Within DFT-PBEsol, YSc3AlN5 in R3m is found to have a unit-cell volume (hexagonal axes, Z = 3) of 336.7 Å³. Within optB86b-vdW, tetragonal KSrSb in P4/nmm is found to have a unit-cell volume (6 atoms) of 255.7 Å³. Within MACE-MPA-0 (machine-learned potential), monoclinic Mg$_{2}$CdZnS$_{4}$ in Pm is found to have a unit-cell volume of 185.2 Å³, a number of formula units Z of 1 and a volume per atom of 23.14 Å³. Within r²SCAN+rVV10, monoclinic C$_{8}$H$_{24}$N$_{7}$Ta in C2/m is found to have a unit-cell volume (160 atoms) of 1339 Å³. SrAuPb2Ge in I4mm was studied in DFT-PBEsol, where its unit-cell volume equals 269.6 Å³, its number of atoms in the cell equals 10 and its volume per atom equals 26.96 Å³. Within r²SCAN+SOC, trigonal Li$_{2}$GeSTe$_{2}$ in P3m1 is found to have a unit-cell volume (6 atoms) of 131.7 Å³ and a volume per atom of 21.96 Å³. SnGeO4 in Pmmm was studied in DFT-r2SCAN, where its unit-cell volume equals 129.1 Å³ and its number of formula units Z equals 2. tetragonal NaLaRuSi in P4/nmm was studied in r²SCAN+rVV10, where its unit-cell volume equals 202.6 Å³ and its number of atoms in the cell equals 8.